DFT results

According to r²SCAN with HSE06's shift, amorphous zinc gallium aluminum oxide (Zn<sub>0.65</sub>Ga<sub>0.23</sub>Al<sub>0.12</sub>O<sub>1.175</sub>) (remark: a learned potential made the glass) has a refractive index at 633 nm of 1.921.